DFT results

Within DFT (r2SCAN), Ru in Cu at 750 K is found to have a Gibbs free energy of grain boundary segregation of -0.178 eV, an E_seg,min of -0.251 eV and a volume misfit of the solute atom of 3.06 Å3.